{"formula": "Ra2YMoO6", "sg": "Immm", "xc": "r2SCAN+U", "Neel temperature [K]": 6.9, "mean field temperature [K]": 10, "Curie Weiss temperature [K]": -16, "magnon bandwidth [meV]": 6.7, "fastest magnon speed [km/s]": 5.6, "slowest magnon speed [km/s]": 1.1}
{"formula": "LaTiOsO6", "sg": "#149", "xc": "DFT-r2SCAN", "Neel temperature [K]": 23, "mean field temperature [K]": 28, "Curie Weiss temperature [K]": -28, "magnon bandwidth [meV]": 4.9, "fastest magnon speed [km/s]": 3.8, "slowest magnon speed [km/s]": 2.4}
{"formula": "green phase Lu-211", "xc": "r2SCAN+U", "Neel temperature [K]": 18, "mean field temperature [K]": 34, "Curie Weiss temperature [K]": -35, "magnon bandwidth [meV]": 19, "fastest magnon speed [km/s]": 15}
{"formula": "Ag3ReCl2F6", "sg": "#12", "xc": "DFT-r2SCAN", "Neel temperature [K]": 4.4, "mean field temperature [K]": 6.5, "Curie Weiss temperature [K]": -1.4, "magnon bandwidth [meV]": 2.0, "fastest magnon speed [km/s]": 0.82, "slowest magnon speed [km/s]": 0.49}
{"formula": "Ba2CuMn(P2O7)2", "sg": "#1", "xc": "r2SCAN+U", "Neel temperature [K]": 11, "mean field temperature [K]": 54, "Curie Weiss temperature [K]": -17, "magnon bandwidth [meV]": 32, "fastest magnon speed [km/s]": 2.7, "slowest magnon speed [km/s]": 0.17}
{"formula": "KOsBr6", "sg": "#15", "xc": "r2SCAN+rVV10", "Neel temperature [K]": 60, "mean field temperature [K]": 97, "Curie Weiss temperature [K]": -149, "magnon bandwidth [meV]": 21, "fastest magnon speed [km/s]": 14, "slowest magnon speed [km/s]": 2.8}
{"formula": "NiScAlO4", "sg": "#74", "xc": "r2SCAN+U", "Neel temperature [K]": 16, "mean field temperature [K]": 29, "Curie Weiss temperature [K]": -8.5}
{"formula": "HgCr2(P2O7)2", "sg": "P-1", "xc": "r2SCAN+U", "Neel temperature [K]": 7.0, "mean field temperature [K]": 10, "Curie Weiss temperature [K]": 1.6, "magnon bandwidth [meV]": 2.7, "fastest magnon speed [km/s]": 0.66, "slowest magnon speed [km/s]": 0.23}
{"formula": "SrCa2CoF8", "sg": "P2/m", "xc": "r2SCAN+U", "Neel temperature [K]": 1.8, "mean field temperature [K]": 7.6, "Curie Weiss temperature [K]": -7.7, "magnon bandwidth [meV]": 1.3, "fastest magnon speed [km/s]": 0.75}
{"formula": "TiNb5Sn2", "sg": "P-4m2", "xc": "DFT-r2SCAN", "Neel temperature [K]": 41, "mean field temperature [K]": 56, "magnon bandwidth [meV]": 27}
{"formula": "RbCuMoCl6", "sg": "#5", "xc": "r2SCAN+U+rVV10", "Neel temperature [K]": 35, "mean field temperature [K]": 146, "Curie Weiss temperature [K]": -79, "magnon bandwidth [meV]": 77, "fastest magnon speed [km/s]": 8.6}
{"formula": "Y2ZnRhO6", "sg": "#14", "xc": "DFT-r2SCAN", "Neel temperature [K]": 39, "mean field temperature [K]": 50, "Curie Weiss temperature [K]": -5.7, "magnon bandwidth [meV]": 32, "fastest magnon speed [km/s]": 12, "slowest magnon speed [km/s]": 6.4}